| crystal | space group | method | volume [Å³/atom] |
|---|---|---|---|
| intermetallic Mg$_{12}$In$_3$Ga | No. 123 | DFT (r2SCAN) | 21.7 |
| WC-type osmium monoboride | - | MS2 | 10.2 |